Calculated properties

We ran r2SCAN+rVV10 on As2SiTe3Y6 in C2/m, monoclinic and found that its density of states at the Fermi level is 0.33 per eV per atom.
When Ga2VZr in Pnma, orthorhombic is calculated with r2SCAN, the density of states at the Fermi level is 0.55 per eV per atom.
When B2Ni5Y in Immm, orthorhombic is calculated with r2SCAN, the density of states at the Fermi level is 0.49 per eV per atom.
We ran r2SCAN on CuMgSc2 in P4/mmm, tetragonal and found that its density of states at the Fermi level is 0.60 per eV per atom.
When As3Ni4Y2Zn in P-4m2, tetragonal is calculated with r2SCAN, the density of states at the Fermi level is 0.44 per eV per atom.
We ran r2SCAN+rVV10 on AgAmBaSe3 in Cmcm, orthorhombic and found that its density of states at the Fermi level is 0.54 per eV per atom.
When Ag3Ba2In6 in P-62m, hexagonal is calculated with r2SCAN, the density of states at the Fermi level is 0.40 per eV per atom.
We ran r2SCAN on Cu8In3Sn in R3m and found that its density of states at the Fermi level is 0.19 per eV per atom.
When MgYZn in P-62m, hexagonal is calculated with r2SCAN, the density of states at the Fermi level is 0.71 per eV per atom.
We ran r2SCAN on Y4Mo2Al3C3 in C2/c and found that its density of states at the Fermi level is 0.46 per eV per atom.
When LaSnY in I4/mmm, tetragonal is calculated with r2SCAN, the density of states at the Fermi level is 0.54 per eV per atom.
We ran r2SCAN on GaPdPtTi in F-43m, cubic and found that its density of states at the Fermi level is 0.73 per eV per atom.
When Au3Cu2Ga2 in C2/m, monoclinic is calculated with r2SCAN, the density of states at the Fermi level is 0.28 per eV per atom.
We ran r2SCAN on Al3HfRu in Pm-3m, cubic and found that its density of states at the Fermi level is 0.38 per eV per atom.
When O4Rb in Cmce, orthorhombic is calculated with r2SCAN, the density of states at the Fermi level is 0.39 per eV per atom.
We ran r2SCAN on Pd6Pt2Sn in C2/m and found that its density of states at the Fermi level is 0.99 per eV per atom.